Computed values

Calculations on a (112)-oriented MgCdTe₂ surface [P4̄m2] with DFT-r2SCAN (remark: on (112), C next to Cd, H to Te) yield an energy of CH4's fragments side by side in r2SCAN of 1.89 eV.